Calculated properties

1. YGaAl [P-6m2]: r²SCAN net magnetic moment 0.00 μB/formula unit
2. VO2 [Fm-3m]: LDA+U (remark: another spin order may be lower) net magnetic moment 1.00 μB/formula unit